Calculated properties

| Formula | Symmetry | Functional | Remark | Volume of the conventional unit cell (Z = 2) [Å³] |
|---|---|---|---|---|
| Co2Ag2Ir3 | Cm | HSEsol | doubtful: it relaxed to a cell whose proportions differ from the given one's by over 8% | 202.3 |